Ca2AcHF6 [Imm2] / DFT (r2SCAN) / pressure coefficient dν/dP of the highest optical mode at Γ 12.91 cm⁻¹ per GPa / Grüneisen parameter γ of the highest Γ-point mode 1.18 / frequency–pressure slope of the highest-lying Raman line 12.91 cm⁻¹ per GPa / minimum Grüneisen parameter of zone-center modes above 50 cm⁻¹ 1.08 / B (hydrostatic compression) 94 GPa / maximum phonon frequency ω_max at the Gamma point (no NAC) 1033 cm⁻¹